First-principles data

Formula	Symmetry	Functional	Result
NbTaSi2	Pmm2, orthorhombic	GGA-PBE	unit cell volume 64.30 Å³; number of atoms in the cell 4; volume per atom 16.07 Å³
Hf2SnS5Te	P1, triclinic	DFT-LDA	unit cell volume (Z = 1) 207.5 Å³
Mg4Ag5In	P4/mmm, tetragonal	r²SCAN	unit cell volume 184.2 Å³; number of formula units Z 1
Cu2VBr5	Cm, monoclinic	r²SCAN	unit cell volume (Z = 2) 403.4 Å³
Cs2ClF	P4/mmm, tetragonal	GGA-PBEsol	unit cell volume 140.7 Å³; number of formula units Z 1; volume per atom 35.17 Å³
Sr2ZrSnO6	Amm2	MACE-MPA-0 (machine-learned potential)	unit cell volume (20 atoms) 286.9 Å³; volume per atom 14.34 Å³
Ti3Mo3Sb2	R32	HISS	unit cell volume (hexagonal axes) 390.3 Å³; number of formula units Z 3
Na4SeSO8	F222, orthorhombic	MACE-MPA-0 (machine-learned potential)	unit cell volume (Z = 4) 786.2 Å³
AgHg2Ga	R3m, rhombohedral	r²SCAN	unit cell volume (hexagonal axes) 247.9 Å³; number of formula units Z 3
SrFePt	Imma, orthorhombic	GGA-PBEsol	unit cell volume 222.8 Å³; number of formula units Z 4
pyrite-type magnesium ditelluride	-	HSE	unit cell volume 351.4 Å³; number of atoms in the cell 12
L12 Pt3Sn	-	r²SCAN+SOC	unit cell volume (4 atoms) 65.13 Å³; volume per atom 16.28 Å³
MgIn2Sn2Sb2	R-3m, rhombohedral	r²SCAN	unit cell volume (hexagonal axes, Z = 3) 665.3 Å³
YPd2Al4	Pnma, orthorhombic	r²SCAN	unit cell volume (28 atoms) 484.7 Å³; volume per atom 17.31 Å³
LuPt2Al	Fm-3m, cubic	BEEF-vdW	unit cell volume 284.6 Å³; number of atoms in the cell 16
PtPdGe2	Pmn21, orthorhombic	PET-OMAD-S (machine-learned potential)	unit cell volume 127.9 Å³; number of formula units Z 2
Ba4SrZr5O15	Cmmm, orthorhombic	rigid-ion Morse (force field)	unit cell volume 734.9 Å³; number of atoms in the cell 50
LaRhTe	F-43m, cubic	r²SCAN	unit cell volume (Z = 4) 306.6 Å³
inverse Heusler Fe2CoSi	F-43m	DFT-LDA	unit cell volume 164.7 Å³; number of atoms in the cell 16; volume per atom 10.30 Å³
ZrTa5Pd2Zn4	I4/mmm, tetragonal	PET-MAD-S 1.6 (machine-learned potential)	unit cell volume (24 atoms) 394.0 Å³; volume per atom 16.42 Å³
Co4Pd	C2/m, monoclinic	MACE-MPA-0 (machine-learned potential)	unit cell volume 119.8 Å³; number of atoms in the cell 10
Pd5GeSb	P63cm	r²SCAN+rVV10	unit cell volume (Z = 6) 664.9 Å³; volume per atom 15.83 Å³
Ba4Hf3Se10	I4/mmm	PET-MAD-S 1.6 (machine-learned potential)	unit cell volume 1001 Å³; number of formula units Z 2
ScSbTe3	C2, monoclinic	DFT-LDA	unit cell volume 568.1 Å³; number of atoms in the cell 20
GeAs4Te7	P-3m1	r²SCAN	unit cell volume (12 atoms) 347.2 Å³; volume per atom 28.93 Å³
TiV3Ru4	P4/mmm, tetragonal	HSEsol	unit cell volume 104.6 Å³; number of atoms in the cell 8
Al4NPAs2	P-4m2, tetragonal	GFN1-xTB (tight binding)	unit cell volume 149.7 Å³; number of atoms in the cell 8
Ag2Li4BiSb	P4/nmm, tetragonal	PET-OMat-S (machine-learned potential)	unit cell volume (16 atoms) 302.2 Å³
Sc2ZrPd	P4/mmm	vdW-DF-cx	unit cell volume (Z = 1) 80.14 Å³
Fe9Al3O2	P-3m1, trigonal	PET-OMat-S (machine-learned potential)	unit cell volume 203.3 Å³; number of formula units Z 1
Cd3Zn3STe5	P3m1, trigonal	GGA-PBEsol	unit cell volume 353.5 Å³; number of atoms in the cell 12
SrPd5P3	Cmcm, orthorhombic	r²SCAN	unit cell volume 612.0 Å³; number of formula units Z 4